DFT results

tetragonal TaVNi2Al2 (No. 115)
functional: DFT (r2SCAN)
unit cell volume: 90.17 Å³
number of atoms in the cell: 6

hexagonal Zr6CoIn2 (No. 189)
functional: hybrid DFT (HSE06)
volume of the unit cell: 193.0 Å³
number of formula units Z: 1

tetragonal CsAgBr2 (No. 129)
functional: DFT (r2SCAN)
unit cell volume: 288.4 Å³
number of atoms in the cell: 8

orthorhombic In2PAs (No. 31)
functional: GFN1-xTB (tight binding)
conventional cell volume: 218.0 Å³
number of formula units Z: 2
volume per atom: 27.26 Å³